Calculated properties

| Compound | Symmetry | Case | Method | Remark | Result |
|---|---|---|---|---|---|
| tetragonal Mn₂AlB₂ | No. 127 | - | r²SCAN | - | σ_abs/V for a small spherical nanoparticle in water at λ = 400–700 nm 13 μm²/μm³; σ_abs/V for a small spherical nanoparticle in water at λ = 700–1350 nm 3.9 μm²/μm³ |
| triclinic ordered Ba₀.₇₅Sr₀.₂₅Si₂O₂N₂ | No. 1 | - | r²SCAN | - | 24 component of the elastic stiffness tensor in Voigt notation 13.5 GPa; 25 component of the elastic stiffness tensor in Voigt notation -11.0 GPa; 26 component of the elastic stiffness tensor in Voigt notation -0.1 GPa; 34 component of the elastic stiffness tensor in Voigt notation 4.0 GPa; 35 component of the elastic stiffness tensor in Voigt notation -3.2 GPa; 36 component of the elastic stiffness tensor in Voigt notation -1.5 GPa |
| wurtzite-stannite Ag₂HgSnSe₄ | - | tin-site antimony (Sb_Sn), in the growth that favours it most | r2SCAN+rVV10 with HSE06 band edges | further charges may be stable | defect formation energy of the +1 charge state for EF at the valence band edge 0.17 eV; defect formation energy of the -1 charge state for EF at the valence band edge 1.46 eV |
| BaSO4 | Pnma | Na on Ba's site | r2SCAN with HSE06 band edges | further charges may be stable | ε(0/-) − Ev 1.69 eV; Ec − ε(0/-) 6.42 eV |
| SrNi3B | Imma | - | r²SCAN | - | 11 component of the elastic stiffness tensor in Voigt notation 183 GPa; 12 component of the elastic stiffness tensor in Voigt notation 57.9 GPa; 13 component of the elastic stiffness tensor in Voigt notation 86.1 GPa; 22 component of the elastic stiffness tensor in Voigt notation 165 GPa; 23 component of the elastic stiffness tensor in Voigt notation 84.3 GPa; 33 component of the elastic stiffness tensor in Voigt notation 153 GPa |
| Sr3Pt3Al2 | Pnma | - | r²SCAN | - | average volume per atom 24.3 Å3/atom |
| film of Bi₂Se₃O₁₀(11-1) (C2/c) on ZrO₂(110) (P2₁/c) | - | - | r2SCAN+rVV10 with HSE06 band edges | - | ΔEv (Bi₂Se₃O₁₀ relative to ZrO₂) -0.47 eV |
| orthorhombic Rh₆CuGa₅ | No. 65 | - | r²SCAN | - | formation enthalpy -0.67 eV atom⁻¹ |